Calculations on In2O7Te2 (C2/c, No. 15) with r2SCAN shifted to the HSE06 gap yield an onset of direct absorption at 1 per μm of 4.20 eV, a calculated onset above band gap of 0.19 eV, an onset of direct absorption at 10 per μm of 4.56 eV, a direct absorption at 589 nm of 0.00 per μm and an efficiency of an ideal solar cell 0.5 μm thick by direct absorption of 0.0 %.

Calculations on crystalline Re3Mo on amorphous HfO2 with 7 O/nm² between them with r2SCAN with HSE06 band edges (remark: a learned potential made the glass; doubtful) yield a hole barrier of 3.219 eV.

With r2SCAN meta-GGA, we obtain for the (001) surface of La2(SO4)3 (C2/c) (ending in half a plane of O over O, from the bulk band edges) a surface ionization energy of 7.7 eV.

Calculations on Li12K2Te7 (P-3, No. 147) with HSE06 hybrid DFT yield a calculated band gap of 3.0 eV.

Calculations on Lu2S3 (Immm) (temperature: 300) with Boltzmann equation in PET-MAD, on a structure that the potential relaxed and DFT didn't yield a share of the lattice thermal conductivity that is tunnelling between modes at 300 K by the Boltzmann equation in a learned potential of 0.81 %, a share of the heat-carrying phonons' scattering that is by four-phonon collisions at 300 K by the Boltzmann equation in a learned potential of 10.3 %, a free path beyond which half of the heat is carried at 300 K by the Boltzmann equation in a learned potential of 51.5 nm, a lattice thermal conductivity along a at 300 K by the Boltzmann equation in a learned potential of 11.68 W/(m K), a lattice thermal conductivity along b at 300 K by the Boltzmann equation in a learned potential of 5.49 W/(m K) and a lattice thermal conductivity along c at 300 K by the Boltzmann equation in a learned potential of 10.49 W/(m K).

Calculations on the tetragonal CuBS2(103)/cubic InSb(100) interface with r2SCAN+rVV10 yield a work of separation of 0.635 J/m², a shortest distance across of 2.48 Å and an interface dipole of 0.345 eV.

Calculations on SnGe4SiN8 (Pm, No. 6) (+1.8% [100]/[010] shear strain) with r2SCAN meta-GGA yield a mean distance to the nearest neighbour of 1.817 Å, a shortest distance from Sn to its first shell of neighbours of 1.947 Å and a longest distance from Sn to its first shell of neighbours of 2.012 Å.

Calculations on α-Cr2Ti with r2SCAN meta-GGA yield a formation energy of 0.1 eV per atom.